Simulation summary

BaZn3V2O8(OH)2 (R-3m), F_O, Wyckoff site 18h, x = 0.16, y = 0.84, z = 0.56 | r2SCAN with HSE06 band edges (remark: further charges may be stable; By its imaginary polar vibration the perfect crystal would distort at 0 K, and these numbers are for the undistorted form) | zero phonon line (hole capture at charge 0) 3.34 eV | relaxation energy (hole capture at charge 0) 1.34 eV | mean phonon energy (hole capture at charge 0) 88 meV | classical barrier to nonradiative capture (hole capture at charge 0) 0.75 eV | emission peak if radiative (hole capture at charge 0) 2.00 eV | emission width at 300 K (hole capture at charge 0) 0.84 eV
Ba3Y2O6 (I4/mmm), K_Ba, 4e site (0, 0, 0.18) | r2SCAN with HSE06 band edges | zero phonon line (electron capture at charge 0) 3.36 eV | relaxation energy (electron capture at charge 0) 0.94 eV | mean phonon energy (electron capture at charge 0) 42 meV | lower bound on the Huang Rhys factor (electron capture at charge 0) 22.4 | classical barrier to nonradiative capture (electron capture at charge 0) 1.54 eV | emission peak if radiative (electron capture at charge 0) 2.41 eV
periclase (MgO), N_i | r2SCAN with HSE06 band edges | zero phonon line (hole capture at charge -1) 3.94 eV | relaxation energy (hole capture at charge -1) 1.52 eV | emission peak if radiative (hole capture at charge -1) 2.42 eV | emission width at 300 K (hole capture at charge -1) 0.87 eV
CaIn2F8 (C2/m), O on F's site, site 8j at 0.14 0.19 0.32 | r2SCAN with HSE06 band edges (remark: further charges may be stable) | zero phonon line (hole capture at charge -1) 3.97 eV | relaxation energy (hole capture at charge -1) 1.86 eV | mean phonon energy (hole capture at charge -1) 39 meV | lower bound on the Huang Rhys factor (hole capture at charge -1) 47.2 | classical barrier to nonradiative capture (hole capture at charge -1) 0.60 eV | emission peak if radiative (hole capture at charge -1) 2.11 eV
Ba2HfSe2S2 (I4/mmm), K_Ba | r2SCAN+rVV10 with HSE06 band edges (remark: further charges may be stable) | zero phonon line (electron capture at charge 0) 1.21 eV
marcasite-type RuTe2 (Pnnm), Br_Te | r2SCAN with HSE06 band edges | zero phonon line (electron capture at charge +1) 0.62 eV | relaxation energy (electron capture at charge +1) 0.15 eV | mean phonon energy (electron capture at charge +1) 23 meV | lower bound on the Huang Rhys factor (electron capture at charge +1) 6.6 | classical barrier to nonradiative capture (electron capture at charge +1) 0.37 eV | emission peak if radiative (electron capture at charge +1) 0.47 eV
Mg3ZnTe4 (P-43m), V_Mg | r2SCAN+rVV10 with HSE06 band edges (remark: further charges may be stable) | zero phonon line (electron capture at charge -1) 1.39 eV | relaxation energy (electron capture at charge -1) 0.41 eV | mean phonon energy (electron capture at charge -1) 21 meV | lower bound on the Huang Rhys factor (electron capture at charge -1) 19.7 | classical barrier to nonradiative capture (electron capture at charge -1) 0.59 eV | emission peak if radiative (electron capture at charge -1) 0.98 eV
rhombohedral B4C, Al_C, position 3a, x/a = 0, y/b = 0, z/c = 0 | r2SCAN with HSE06 band edges | zero phonon line (hole capture at charge -1) 2.04 eV | relaxation energy (hole capture at charge -1) 0.20 eV | mean phonon energy (hole capture at charge -1) 77 meV | classical barrier to nonradiative capture (hole capture at charge -1) 4.33 eV | emission peak if radiative (hole capture at charge -1) 1.84 eV | emission width at 300 K (hole capture at charge -1) 0.30 eV
trigonal LiNbO3, Cr_Li | DD-RSH-CAM (remark: further charges may be stable) | zero phonon line (electron capture at charge +3) 4.60 eV | mean phonon energy (electron capture at charge +3) 85 meV | emission peak if radiative (electron capture at charge +3) 3.49 eV
AgAlP2S6 (Fdd2), V_Al | r2SCAN with HSE06 band edges (remark: further charges may be stable) | zero phonon line (electron capture at charge 0) 2.06 eV | relaxation energy (electron capture at charge 0) 0.40 eV | mean phonon energy (electron capture at charge 0) 44 meV | classical barrier to nonradiative capture (electron capture at charge 0) 1.74 eV | emission peak if radiative (electron capture at charge 0) 1.66 eV | emission width at 300 K (electron capture at charge 0) 0.38 eV
ErMoO4F (P21/c), Zr on Er's site | r2SCAN with HSE06 band edges (remark: further charges may be stable) | zero phonon line (hole capture at charge 0) 3.78 eV | relaxation energy (hole capture at charge 0) 1.22 eV | mean phonon energy (hole capture at charge 0) 79 meV | lower bound on the Huang Rhys factor (hole capture at charge 0) 15.5 | classical barrier to nonradiative capture (hole capture at charge 0) 1.35 eV | emission peak if radiative (hole capture at charge 0) 2.57 eV
KNb3O8 (Cmcm), Hf_Nb, direct coordinates 0 0.76 0.25, Wyckoff symbol 4c | r2SCAN with HSE06 band edges | zero phonon line (electron capture at charge 0) 2.86 eV | relaxation energy (electron capture at charge 0) 1.22 eV | mean phonon energy (electron capture at charge 0) 53 meV | lower bound on the Huang Rhys factor (electron capture at charge 0) 22.9 | classical barrier to nonradiative capture (electron capture at charge 0) 0.56 eV | emission peak if radiative (electron capture at charge 0) 1.65 eV
BaSm2PtO5 (P4/mbm), V_Ba | r2SCAN with HSE06 band edges (remark: further charges may be stable) | zero phonon line (electron capture at charge -1) 3.06 eV | relaxation energy (electron capture at charge -1) 0.71 eV | mean phonon energy (electron capture at charge -1) 72 meV | lower bound on the Huang Rhys factor (electron capture at charge -1) 9.8 | classical barrier to nonradiative capture (electron capture at charge -1) 1.95 eV | emission peak if radiative (electron capture at charge -1) 2.35 eV
chalcopyrite MgGeP2, H_i | r2SCAN with HSE06 band edges | zero phonon line (hole capture at charge -1) 1.22 eV | relaxation energy (hole capture at charge -1) 0.90 eV
smirnite (Bi2O2(TeO3)), V_Te | r2SCAN+rVV10 with HSE06 band edges (remark: further charges may be stable) | zero phonon line (hole capture at charge -2) 1.60 eV | relaxation energy (hole capture at charge -2) 0.82 eV | mean phonon energy (hole capture at charge -2) 47 meV | lower bound on the Huang Rhys factor (hole capture at charge -2) 17.3 | classical barrier to nonradiative capture (hole capture at charge -2) 0.19 eV | emission peak if radiative (hole capture at charge -2) 0.78 eV
YInO3 (P6_3cm), N_O, 4b position, fractional coordinates 1/3, 2/3, 0.24 | HSE06 | zero phonon line (hole capture at charge -1) 1.93 eV | relaxation energy (hole capture at charge -1) 1.20 eV | mean phonon energy (hole capture at charge -1) 45 meV | lower bound on the Huang Rhys factor (hole capture at charge -1) 26.9 | classical barrier to nonradiative capture (hole capture at charge -1) 0.11 eV | emission peak if radiative (hole capture at charge -1) 0.72 eV